Simulation summary

| compound | space group | functional | result | observed |
|---|---|---|---|---|
| AgFe(CO3)(SeO3) | R3, rhombohedral | r²SCAN+U+rVV10 | rigidity modulus 35 GPa; modulus of elasticity 94 GPa | - |
| CaZr5N6 | C2/m | DFT (r2SCAN) | rigidity modulus 164 GPa; modulus of elasticity 400 GPa; Poisson's coefficient ν 0.22; density ρ 6.52 g/cm³; B 236 GPa; universal elastic anisotropy index 0.10 | - |
| intermetallic Pd5Al3 | Pbam, orthorhombic | DFT (r2SCAN) | rigidity modulus 54.0 GPa; modulus of elasticity 147 GPa; Poisson's coefficient ν 0.36; density ρ 8.91 g/cm³; B 175 GPa; universal elastic anisotropy index 0.62 | density 9.073 g/cm³ (X-ray) |
| intermetallic Sr2AuZn | Amm2, orthorhombic | DFT (r2SCAN) | rigidity modulus 13.4 GPa; modulus of elasticity 35.4 GPa; Poisson's coefficient ν 0.32; density ρ 5.99 g/cm³; B 32.9 GPa; universal elastic anisotropy index 0.27 | - |
| niobium selenide (Nb3Se2) | I4/mmm, tetragonal | r²SCAN+rVV10 | rigidity modulus 46.3 GPa; modulus of elasticity 116 GPa; Poisson's coefficient ν 0.25; density ρ 7.42 g/cm³; B 53.6 GPa; universal elastic anisotropy index 6.3 | - |
| Zn3CoO4 | Pmn21 | r²SCAN+U | rigidity modulus 39.9 GPa; modulus of elasticity 110 GPa; Poisson's coefficient ν 0.38; density ρ 5.58 g/cm³; B 149 GPa; universal elastic anisotropy index 0.09 | - |
| intermetallic MgPdAl | Imma, orthorhombic | r²SCAN+rVV10 | rigidity modulus 64 GPa; modulus of elasticity 160 GPa | - |
| zinc indium sulfide (ZnIn2S4) | R3m, rhombohedral | r²SCAN+rVV10 | rigidity modulus 20.6 GPa; modulus of elasticity 54.7 GPa; Poisson's coefficient ν 0.33; density ρ 4.42 g/cm³; B 49.5 GPa; universal elastic anisotropy index 1.4 | ZnIn2S4 ((III)a layered polytype, R3m): density 4.42 g/cm³ |
| Co(SO4)2 | P1 | r²SCAN+U | rigidity modulus 16.8 GPa; modulus of elasticity 42.9 GPa; Poisson's coefficient ν 0.27; density ρ 2.81 g/cm³; B 30.6 GPa; universal elastic anisotropy index 1.1 | - |
| intermetallic TiRh3Zn2 | Cmmm, orthorhombic | DFT (r2SCAN) | rigidity modulus 85.9 GPa; modulus of elasticity 226 GPa; Poisson's coefficient ν 0.32; density ρ 9.88 g/cm³; B 204 GPa; universal elastic anisotropy index 0.24 | - |
| HfVN | P4/nmm | DFT (r2SCAN) | rigidity modulus 158 GPa; modulus of elasticity 390 GPa; Poisson's coefficient ν 0.24; density ρ 10.9 g/cm³; B 247 GPa; universal elastic anisotropy index 0.08 | - |
| intermetallic Nb2ZnAl3 | P63/mmc, hexagonal | DFT (r2SCAN) | rigidity modulus 112 GPa; modulus of elasticity 269 GPa; Poisson's coefficient ν 0.21; density ρ 5.96 g/cm³; B 154 GPa; universal elastic anisotropy index 0.01 | - |
| AgIn2Te3I | P1, triclinic | r²SCAN+rVV10 | rigidity modulus 11 GPa; modulus of elasticity 29 GPa | - |
| scandium zirconium indium nitride (Sc2ZrInN) | P4/mmm, tetragonal | DFT (r2SCAN) | rigidity modulus 86.3 GPa; modulus of elasticity 211 GPa; Poisson's coefficient ν 0.22; density ρ 5.77 g/cm³; B 125 GPa; universal elastic anisotropy index 0.03 | - |
| intermetallic La2AgZn4Al3 | P-4m2, tetragonal | DFT (r2SCAN) | rigidity modulus 42.2 GPa; modulus of elasticity 107 GPa; Poisson's coefficient ν 0.27; density ρ 5.98 g/cm³; B 77.3 GPa; universal elastic anisotropy index 0.40 | - |
| BiNb3(PO4)6 | R3 | DFT (r2SCAN) | rigidity modulus 33.0 GPa; modulus of elasticity 82.7 GPa; Poisson's coefficient ν 0.25; density ρ 3.53 g/cm³; B 55.3 GPa; universal elastic anisotropy index 1.2 | - |
| 2H-CuScO2 | P63/mmc | r²SCAN+U+rVV10 | rigidity modulus 46 GPa; modulus of elasticity 126 GPa | - |
| CaNiGeN | P4/nmm, tetragonal | DFT (r2SCAN) | rigidity modulus 55 GPa; modulus of elasticity 142 GPa | - |
| barium arsenide (Ba3As4) | Fdd2, orthorhombic | r²SCAN+rVV10 | rigidity modulus 19.6 GPa; modulus of elasticity 50.0 GPa; Poisson's coefficient ν 0.28; density ρ 5.16 g/cm³; B 37.1 GPa; universal elastic anisotropy index 0.16 | - |
| intermetallic TaZn7 | Fm-3m, cubic | DFT (r2SCAN) | rigidity modulus 39.8 GPa; modulus of elasticity 107 GPa; Poisson's coefficient ν 0.34; density ρ 8.97 g/cm³; B 112 GPa; universal elastic anisotropy index 2.8 | - |
| intermetallic BaCuZn2 | Cmcm, orthorhombic | DFT (r2SCAN) | rigidity modulus 18.6 GPa; modulus of elasticity 49.3 GPa; Poisson's coefficient ν 0.32; density ρ 6.07 g/cm³; B 45.5 GPa; universal elastic anisotropy index 1.6 | - |
| yttrium bismuth titanium oxide (Y6Bi17TiO36) | P1, triclinic | DFT (r2SCAN) | rigidity modulus 26 GPa; modulus of elasticity 66 GPa | - |
| Mg2AsN3 | Cmc21, orthorhombic | DFT (r2SCAN) | rigidity modulus 77 GPa; modulus of elasticity 196 GPa | - |
| yttrium zirconium arsenide (YZrAs2) | R-3m, rhombohedral | DFT (r2SCAN) | rigidity modulus 64.2 GPa; modulus of elasticity 160 GPa; Poisson's coefficient ν 0.24; density ρ 6.16 g/cm³; B 103 GPa; universal elastic anisotropy index 0.98 | - |
| potassium lutetium copper sulfide (KLu2CuS4) | Cmcm, orthorhombic | DFT (r2SCAN) | rigidity modulus 38 GPa; modulus of elasticity 94 GPa | - |
| cesium sodium cobalt fluoride (Cs2NaCoF6) | C2/m, monoclinic | r²SCAN+U | rigidity modulus 16.6 GPa; modulus of elasticity 43.6 GPa; Poisson's coefficient ν 0.31; density ρ 4.52 g/cm³; B 39.2 GPa; universal elastic anisotropy index 0.41 | - |
| Ge2SiS4 | P21/c | r²SCAN+rVV10 | rigidity modulus 11.2 GPa; modulus of elasticity 27.7 GPa; Poisson's coefficient ν 0.24; density ρ 3.07 g/cm³; B 16.7 GPa; universal elastic anisotropy index 1.3 | - |
| intermetallic Ta4Nb7 | P-1, triclinic | DFT (r2SCAN) | rigidity modulus 44.7 GPa; modulus of elasticity 124 GPa; Poisson's coefficient ν 0.39; density ρ 11.5 g/cm³; B 185 GPa; universal elastic anisotropy index 0.33 | - |
| calcium ruthenium phosphide (Ca2RuP4) | P21/c, monoclinic | DFT (r2SCAN) | rigidity modulus 57.3 GPa; modulus of elasticity 142 GPa; Poisson's coefficient ν 0.24; density ρ 3.75 g/cm³; B 89.0 GPa; universal elastic anisotropy index 0.92 | - |
| CaBe4CN2 | Amm2, orthorhombic | DFT (r2SCAN) | rigidity modulus 74 GPa; modulus of elasticity 192 GPa | - |
| Ba3MgU2O9 | P-3m1 | r²SCAN+U | rigidity modulus 60.5 GPa; modulus of elasticity 155 GPa; Poisson's coefficient ν 0.28; density ρ 7.46 g/cm³; B 118 GPa; universal elastic anisotropy index 0.01 | - |
| intermetallic Hf4RhIr3 | I4/mmm, tetragonal | DFT (r2SCAN) | rigidity modulus 37.8 GPa; modulus of elasticity 106 GPa; Poisson's coefficient ν 0.41; density ρ 16.5 g/cm³; B 189 GPa; universal elastic anisotropy index 1.8 | - |